Calculated properties

formula, space group, system, theory, result
Eu₂Re₆S₁₁, R3̄c, -, r²SCAN shifted to the HSE06 gap, n_o(589 nm) 3.43; real part of the refractive index for E ∥ c at 589 nm 3.58
Sr₆Ga₂Bi, Immm, -, r²SCAN, calculated band gap with SOC 0.00 eV
Sc₂ZrRu₃, P4/mmm, -, r²SCAN, magnitude of the Zr quadrupole coupling constant 2.14 MHz; highest nuclear quadrupole resonance frequency of zirconium 0.641 MHz
LaCo₃Pd₂, Cmmm, uniaxial [010] strain of -3%, r²SCAN+rVV10, calculated bandgap energy 0.0 eV